First-principles data

C10H10BiBr5N2 [P-1]; r2SCAN+rVV10; electron DOS mass m_de: 5.3 m_e; CB effective density of states at 300 K: 3e+20 cm^-3; E_CB2 − E_CB1: 0.24 eV; effective mass (holes): 14 m_e; effective hole mass for density of states calculations: 9.0 m_e; N_v at 300 K: 6.8e+20 cm^-3
Sr3Be2O5 [P21/c]; DFT (r2SCAN); stiffness matrix element C44: 73.8 GPa; stiffness matrix element C55: 54.0 GPa; stiffness matrix element C66: 49.8 GPa; stiffness matrix element C15: 32.6 GPa; stiffness matrix element C25: 15.4 GPa; stiffness matrix element C35: 43.3 GPa
Cd2ZnSe2S [Cmc21]; HSE06+D3; calculated electronic band gap: 2.09 eV
Ba2Rh2Sb [C2/c]; r2SCAN+rVV10; avg. Im ε_inter for λ from 800 to 2500 nm: 27
C15H10Br2ClHgN3O [P-1]; r2SCAN+rVV10; mean Bader charge on mercury atoms: 0.75 e; mean Bader charge on carbon atoms: 0.28 e; mean Bader charge on oxygen atoms: -1.22 e; mean Bader charge on nitrogen atoms: -1.31 e; mean Bader charge on hydrogen atoms: 0.13 e; mean Bader charge on bromine atoms: -0.40 e
Ca3CuON2 [P4/mmm]; vdW-DF-cx; density ρ: 3.70 g/cm³; E_hull (compound itself excluded from the hull): 22 meV/atom; Fermi-level density of states: 0.54 per eV per atom
La (001) deposited on Mo2B (101); r2SCAN+rVV10; interfacial work of separation: 3.42 J m-2; work of adhesion (limited to the metal's work of cohesion): 1.68 J m-2; contact angle: 0 degrees; interface distance d_int: 1.96 Å
Na4TlIn3O8 [R-3m], T = 300 K; DFT (r2SCAN); cubic anharmonic force as a percentage of the harmonic force at classical thermal displacements: 18; 100 × τ_4ph⁻¹/τ_total⁻¹ for heat-carrying modes: 6